Computed values

[r2SCAN] monoclinic Ag-Au-Ga compound Ag2AuGa8 [C2/m]: N(E_F) with SOC = 0.29 per eV per atom
[r²SCAN+rVV10] triclinic MgSb2H4F16 [P-1]: modulus of the antimony nuclear quadrupole coupling e²Qq/h = 141 MHz, highest-frequency Sb NQR line = 40.0 MHz
[r²SCAN+U] Sr4NiCoFe2O12 [Cm]: Drude plasma energy ħΩ_p = 2.37 eV, root-mean-square Fermi velocity = 3.50 ×10⁵ m/s, bulk resistivity × electron mean free path = 38.7 ×10⁻¹⁶ Ω m², lowest plasma frequency ω_p = 2.30 eV, ħω_p (max) = 2.45 eV, ρ_0λ along the best axis = 35.1 ×10⁻¹⁶ Ω m²
[r2SCAN] CuInW2O8 [C2/c]: √⟨u_a²⟩ of W at 298 K = 0.068 angstrom, root-mean-square displacement of tungsten atoms along b at 298 K = 0.065 angstrom, root-mean-square displacement of tungsten along the c axis at 298 K = 0.058 angstrom, √⟨u_a²⟩ of O at 298 K = 0.083 angstrom, root-mean-square displacement of oxygen atoms along b at 298 K = 0.085 angstrom, root-mean-square displacement of oxygen along the c axis at 298 K = 0.081 angstrom
[r²SCAN + spin-orbit coupling] triclinic C8H12NNaO10 [P-1]: E_g (r2SCAN+SOC) = 2.73 eV
[r²SCAN+rVV10] orthorhombic NaOH·H2O [Pbca]: volume = 8.5 Å³ per atom
[r2SCAN] orthorhombic scandium gallium antimonide Sc6Ga5Sb [Cmmm]: product of resistivity and electron mean free path along the least favourable axis = 15.2 ×10⁻¹⁶ Ω m²
[r²SCAN+D3(BJ)-ATM] KCN [Pmmn]: enthalpy of formation = -0.42 eV per atom; vs experimental value: KCN (Fm-3m): formation enthalpy = -112 kJ/mol (298 K)
[r²SCAN+D3(BJ)] orthorhombic V-Mo compound V3Mo [Cmcm]: near-Fermi-level density of states (DOS, window half-width ≈ 0.2 eV) = 1.262 states/eV per atom
[r2SCAN] tetragonal Na5Tb4Si4O16F [I-4] (remark: 4f levels left out): energy above hull (E_hull) = 0.0 meV atom⁻¹, crystal density = 5.20 g/cc
[r²SCAN + spin-orbit coupling] Cu2MgRh4S8 [R-3m] (remark: The undoped crystal's own electrons and holes change the coefficient by 10 μV/K or more up to 10¹⁸ per cm³ at 300 K, up to 10²⁰ at 600 K and up to 10²¹ at 900 K, and the second set's often at heavier doping and lower temperature too. Those values, of which some even have their sign reversed, hang on the gap, and on giving electrons and holes the same relaxation time. r2SCAN usually makes a gap too narrow. HSE06 gives these bands a gap of 0.98 eV): intrinsic Seebeck coefficient at room temperature with DOS scattering = -588 μV/K, intrinsic Seebeck coefficient at 600 K with DOS scattering = -322 μV/K, intrinsic Seebeck coefficient at 900 K with DOS scattering = -237 μV/K
[r²SCAN+rVV10] hexagonal dysprosium iron telluride Dy6FeTe2 [P-62m] (remark: 4f levels left out): calculated E_gap = 0.00 eV
[r²SCAN shifted to the HSE06 gap] Rb4ThMo4O16 [C2/c]: refractive index at 589 nm for light polarized along a = 1.89, refractive index at 589 nm for light polarized along b = 1.90, RI (λ = 589 nm, ⊥ ab plane) = 1.91
[r2SCAN] rhombohedral aluminum selenide Al3Se [R-3m]: calculated E_gap = 0.00 eV
[r²SCAN+U] tetragonal cesium nickel fluoride Cs3NiF7 [P4/mbm]: mean vibrational wavenumber of the Cs sublattice = 62 cm^-1, mean vibrational wavenumber of the Ni sublattice = 395 cm^-1, mean vibrational wavenumber of the F sublattice = 284 cm^-1
[r2SCAN] hexagonal lanthanum oxide [P-3m1], defect pair of a missing La atom and a Si substitutional on La (remark: the host may rearrange around Si_La–v_La(-4); Si_La–v_La(-4) may not be converged; Si_La–v_La can rearrange into a lower defect): binding energy of the complex ((Si(La)-v(La))⁴⁻ formed from Si(La)⁻ + v(La)³⁻, positive means attraction) = 0.20 eV
[r²SCAN+rVV10 with HSE06 band edges] monoclinic ScSbSe3 [P21/m], native Sb interstitial (remark: further charges may be stable): (+/3+) transition level above the valence band = 0.18 eV, (+/3+) transition level below the conduction band = 0.95 eV, (-/+) transition level above the valence band = 0.63 eV, (-/+) transition level below the conduction band = 0.51 eV
[r²SCAN+rVV10] tetragonal strontium iron zinc phosphide SrFeZnP [P4/nmm]: d_NN(Fe–P) = 2.29 angstrom, distance between nearest zinc atoms = 2.67 angstrom, d_NN(Sr–P) = 3.09 angstrom
[OFR2] rock-salt hafnium carbide [Fm-3m]: volume = 12.3 Å³ per atom
[HSE06] tetragonal Sr2InO3F [P4/nmm], on the lattice of Ba2InO3F: lowest optical-branch frequency at the BZ center (negative for an imaginary mode) = -73.98 cm^-1
[PBEsol+DMFT] Heusler MnPd2In, at 10 GPa: maximum PM-phase persistent d-shell moment = 3.931 Bohr magnetons, maximum instantaneous local moment of a d shell = 4.018 Bohr magnetons
[r²SCAN+rVV10 with HSE06 band edges] rhombohedral rubidium dysprosium sulfide RbDyS2 [R-3m], Zr substitutional on Dy, in the growth that favours it most (remark: further charges may be stable): defect formation enthalpy with the Fermi energy at midgap = -0.55 eV
[r2SCAN] monoclinic ordered Ta0.3Nb0.7 [C2/m]: wavelength of the dip in R(λ) = 580 nm, reflectance at the dip minimum = 48 %
[r²SCAN with HSE06 band edges] tetragonal hafnium oxide, missing Hf atom: (+/2+) double donor level above the valence band = 0.90 eV, (+/2+) double donor level below the conduction band = 5.47 eV
[r2SCAN] La6InSb [P4/mmm]: ε_1 at 633 nm = -13, imaginary part of the relative permittivity at 633 nm = 18
[r2SCAN] cubic platinum indium hydride Pt6In2H [Fm-3m]: Pt 5d projected DOS at the Fermi level (states/eV per Pt atom) = 0.67, In 5s projected DOS at the Fermi level (states/eV per In atom) = 0.11, In 5p projected DOS at the Fermi level (states/eV per In atom) = 0.097, H 1s projected DOS at the Fermi level (states/eV per H atom) = 0.016
[HSE06] amorphous Si3N4, Pb on Si's site, mean over sites (remark: this method missed its lab check in oxides; a learned potential made the glass): -1 → -2 charge transition level above the valence band top, atoms fixed in the relaxed structure of charge state -1 = 2.89 eV, vertical transition level (-1 → -2), depth below the conduction band minimum = 1.34 eV
[HSE06] ZrCuGa [P63/mmc]: near-Fermi-level density of states (DOS, window half-width ≈ 0.2 eV) = 0.566 states/eV per atom
[r2SCAN] Sc4Pd2Zn [R-3m]: R at λ = 450 nm = 33 %, R at λ = 550 nm = 41 %, R at λ = 633 nm = 48 %, R at λ = 650 nm = 51 %
[r2SCAN] orthorhombic Sr-Mg-Pt compound SrMg2Pt [Cmcm]: R at λ = 450 nm = 52 %, R at λ = 550 nm = 56 %, R at λ = 633 nm = 65 %, R at λ = 650 nm = 67 %
[r²SCAN with HSE06 band edges] monoclinic Rb2WO4 (rubidium tungstate) [C2/m], Cl substitutional on O, site 8j at 0.14 0.27 0.08 (remark: further charges may be stable): number of unpaired electrons (q = +1) = 0.00, number of unpaired electrons (q = 0) = 1, number of unpaired electrons (q = -1) = 0.00
[r²SCAN+U] triclinic bismuth nickel niobium oxide BiNiNbO5 [P-1]: d_NN(Nb–O) = 1.80 angstrom, d_NN(Ni–O) = 2.05 angstrom, d_NN(Bi–O) = 2.11 angstrom